First-principles data

According to EAM (force field), Fe₃Co₃Ni in I4mm has a unit cell volume of 158.7 Å³ and a number of formula units Z of 2. According to GAM, Rb₂CdZnF₆ in Fm-3m has a unit cell volume of 657.4 Å³ and a number of formula units Z of 4.